Computed values

Sn4Ge3Si3 (space group R3m) by PBEsol → volume of the unit cell (hexagonal axes) 791.6 Å³, number of formula units Z 3
MnCrO₃ (space group Cc) by r²SCAN → volume of the unit cell 197.0 Å³, number of formula units Z 4
KOH·4H₂O (space group Cm) by optB86b-vdW → unit cell volume 243.0 Å³, number of atoms in the cell 30
Au₅Ag₆Zn (space group Immm) by PET-OMat-S (machine-learned potential) → cell volume (Z = 2) 421.9 Å³
HfFeHg₄ (space group F4̄3m) by mBEEF → volume of the unit cell (Z = 4) 491.3 Å³
Y₂CoRuZn (space group Imm2) by r²SCAN → unit cell volume (Z = 2) 193.3 Å³
Sn₂Zn₂Se₃Te (space group P4/mmm) by PET-OMAD-S (machine-learned potential) → unit cell volume 187.6 Å³, number of formula units Z 1
FePO₃ (space group R3m) by PBEsol → unit cell volume (hexagonal axes) 188.1 Å³, number of formula units Z 3, volume per atom 12.54 Å³
Cu₂HgSiS₄ (space group Pmn2₁) by LDA → cell volume V 292.1 Å³, number of formula units Z 2, volume per atom 18.25 Å³
La8RhSb2 (space group C2/m) by r²SCAN → conventional cell volume 752.6 Å³, number of formula units Z 2
LuZr3N4 (space group Pm-3m) by PET-OMAD-S (machine-learned potential) → volume of the unit cell (8 atoms) 95.58 Å³
CsKF₂ (space group P4/mmm) by r2SCAN+D3(BJ) → volume of the conventional unit cell 93.40 Å³, number of formula units Z 1, volume per atom 23.35 Å³